Calculated properties

Task: estimate the PET-OMAD-S (machine-learned potential) result for BrCl2Cs2I3Sn (Cm).
Answer: volume of the conventional unit cell 693.2 Å³ and number of atoms in the cell 18

Task: estimate the PET-OMat-S (machine-learned potential) result for Cu3InMg3 (R-3m).
Answer: volume of the conventional unit cell (hexagonal axes) 376.0 Å³ and number of atoms in the cell 21

Task: estimate the GGA-PBEsol result for Ta2ZrMoC2 (P3m1).
Answer: volume of the conventional unit cell (6 atoms) 83.12 Å³

Q: What does r²SCAN give for FeRu3Si6 (Pbcn)?
A: The volume of the conventional unit cell (40 atoms) is 528.8 Å³ and the volume per atom is 13.22 Å³.

Task: estimate the GGA-PBEsol result for half-Heusler GeInLi (F-43m).
Answer: volume of the conventional unit cell (Z = 4) 248.8 Å³ and volume per atom 20.73 Å³

Q: What does PET-OMat-S (machine-learned potential) give for Au4InLu (Cmmm)?
A: The volume of the conventional unit cell (12 atoms) is 236.0 Å³ and the volume per atom is 19.67 Å³.

Task: estimate the HSEsol result for Cd3HgSe6Zn2 (Cm).
Answer: volume of the conventional unit cell 623.4 Å³, number of atoms in the cell 24 and volume per atom 25.97 Å³

Task: estimate the GGA-PBEsol result for CsMg3ZnNAs2 (Pmm2).
Answer: volume of the conventional unit cell (8 atoms) 173.8 Å³

Task: estimate the rigid-ion Morse (force field) result for CaO7Sr2Ti2 (I4mm).
Answer: volume of the conventional unit cell 305.7 Å³ and number of atoms in the cell 24

Q: What does PET-OMat-S (machine-learned potential) give for AuInSn2 (P4/mmm)?
A: The volume of the conventional unit cell is 100.3 Å³ and the number of atoms in the cell is 4.

Task: estimate the MACE-MPA-0 (machine-learned potential) result for MoN2Nb (P63/mmc).
Answer: volume of the conventional unit cell (Z = 2) 83.13 Å³ and volume per atom 10.39 Å³

Task: estimate the SevenNet-l3i5 (machine-learned potential) result for In2N5Sc3 (I4/mmm).
Answer: volume of the conventional unit cell 243.3 Å³ and number of formula units Z 2

Q: What does PET-MAD-S 1.6+D3(BJ) (machine-learned potential) give for Al2Li4S5Se3Tl2 (P1)?
A: The volume of the conventional unit cell (16 atoms) is 359.6 Å³.

Task: estimate the HSE result for MgRuY2 (P4/mmm).
Answer: volume of the conventional unit cell 96.78 Å³ and number of atoms in the cell 4

Task: estimate the optB86b-vdW result for AsAu2KO4 (I-42m).
Answer: volume of the conventional unit cell (16 atoms) 245.8 Å³

Q: What does r²SCAN give for Al2H2N4Ta (R-3m)?
A: The volume of the conventional unit cell (hexagonal axes, Z = 3) is 327.0 Å³.